Simulation summary

We ran r2SCAN+U shifted to the HSE06 gap on LiMnGe₂O₆ in #15 and found that its refractive index at long wavelengths is 1.84, its electronic permittivity is 3.40, its refractive index at 589 nm is 1.88, its birefringence at long wavelengths is 0.142, its birefringence at 589 nm is 0.163 and its Abbe number is 29. We ran r2SCAN shifted to the HSE06 gap on PuO2 in Fm-3m and found that its refractive index at long wavelengths is 2.32, its electronic permittivity is 5.38, its refractive index at 589 nm is 2.42, its Abbe number is 15, its onset of direct absorption at 1 per μm is 3.35 eV and its computed onset above band gap is 0.34 eV. In the lab, it shows a refractive index of 2.4 (cubic, at 589 nm). We ran r2SCAN+rVV10 shifted to the HSE06 gap on cubic perovskite RbPbCl3 in Pm-3m and found that its refractive index at long wavelengths is 1.90, its electronic permittivity is 3.60, its refractive index at 589 nm is 2.01, its onset of direct absorption at 1 per μm is 2.67 eV, its computed onset above band gap is 0.02 eV and its onset of direct absorption at 10 per μm is 3.52 eV. We ran r2SCAN shifted to the HSE06 gap on RbB₃H₈ in #63 and found that its refractive index at long wavelengths is 1.61, its electronic permittivity is 2.58, its refractive index at 589 nm is 1.62, its birefringence at long wavelengths is 0.079, its birefringence at 589 nm is 0.085 and its Abbe number is 49. We ran r2SCAN+rVV10 shifted to the HSE06 gap on C₆H₉F₆NdO₉ in #2 and found that its refractive index at long wavelengths is 1.52, its electronic permittivity is 2.32, its refractive index at 589 nm is 1.53, its birefringence at long wavelengths is 0.115, its birefringence at 589 nm is 0.122 and its Abbe number is 65. When RbAu(IO₃)₄ in #5 is calculated with r2SCAN shifted to the HSE06 gap, the refractive index at long wavelengths is 2.03, the electronic permittivity is 4.10, the refractive index at 589 nm is 2.09, the birefringence at long wavelengths is 0.209, the birefringence at 589 nm is 0.240 and the Abbe number is 20. When Fr₂SrTa₂O₇ in #139 is calculated with r2SCAN shifted to the HSE06 gap, the refractive index at long wavelengths is 1.99, the electronic permittivity is 3.96, the refractive index at 589 nm is 2.03, the birefringence at long wavelengths is 0.041, the birefringence at 589 nm is 0.041 and the Abbe number is 33. We ran r2SCAN shifted to the HSE06 gap with spin–orbit coupling on KPb2AcCl8 in Pmmm and found that its refractive index at long wavelengths is 1.93, its electronic permittivity is 3.72, its refractive index at 589 nm is 1.99, its birefringence at long wavelengths is 0.006, its birefringence at 589 nm is 0.006 and its Abbe number is 22. When TiGe₂F₈ in #12 is calculated with r2SCAN+U+rVV10 shifted to the HSE06 gap, the refractive index at long wavelengths is 1.73, the electronic permittivity is 3.00, the refractive index at 589 nm is 1.77, the birefringence at long wavelengths is 0.079, the birefringence at 589 nm is 0.092 and the Abbe number is 23. We ran r2SCAN+rVV10 shifted to the HSE06 gap on Cs₂DyCl₅ in #62 and found that its refractive index at long wavelengths is 1.69, its electronic permittivity is 2.85, its refractive index at 589 nm is 1.71, its birefringence at long wavelengths is 0.006, its birefringence at 589 nm is 0.007 and its Abbe number is 44. When ReClF₃ in #2 is calculated with r2SCAN+rVV10 shifted to the HSE06 gap, the refractive index at long wavelengths is 2.09, the electronic permittivity is 4.36, the refractive index at 589 nm is 2.22, the birefringence at long wavelengths is 0.489, the birefringence at 589 nm is 0.623 and the onset of direct absorption at 1 per μm is 2.56 eV. We ran r2SCAN shifted to the HSE06 gap on ThCu2P2 in P-3m1 and found that its refractive index at long wavelengths is 4.37, its electronic permittivity is 19.1, its refractive index at 589 nm is 4.32, its birefringence at long wavelengths is 0.254, its birefringence at 589 nm is 0.471 and its onset of direct absorption at 1 per μm is 1.00 eV.